Calculated properties

## boron phosphide [P-6m2]
GFN1-xTB (tight binding) results
unit cell volume (4 atoms): 63.60 Å³

## Na3CsI4 [Pm-3m]
PET-OMAD-S (machine-learned potential) results
unit cell volume: 329.9 Å³
number of formula units Z: 1

## WHfO4 [Pc]
PET-MAD-S 1.6 (machine-learned potential) results
unit cell volume (12 atoms): 131.3 Å³

## TaSr2SbO6 [R3]
r2SCAN results
cell volume (hexagonal axes, 30 atoms): 474.9 Å³
volume per atom: 15.83 Å³

## TaMoCo6 [P4/mmm]
PET-OMat-S (machine-learned potential) results
unit-cell volume (Z = 1): 94.06 Å³
volume per atom: 11.76 Å³

## Co2YSi2 [I4/mmm]
r2SCAN results
conventional cell volume (10 atoms): 144.5 Å³

## YInSSe [R3m]
MACE-MPA-0 (machine-learned potential) results
cell volume (hexagonal axes, Z = 3): 341.0 Å³

## Co4Rh [I4/m]
r2SCAN results
volume of the unit cell (10 atoms): 116.6 Å³